First-principles data

crystal; symmetry; method; reflectance (450 nm) [%]; reflectance (550 nm) [%]; reflectance (633 nm) [%]; reflectance (650 nm) [%]
rhombohedral Y₈BSe₄S₃; R-3m; r2SCAN; 16; 31; 46; 47
orthorhombic Zr₇As₂P₂; Imm2; r2SCAN; 44; 45; 50; 52
cubic Laves phase PuNi₂; -; r2SCAN; 56; 55; 62; 63
hexagonal Sc₆IrAs₂; P-62m; r2SCAN; 32; 38; 49; 50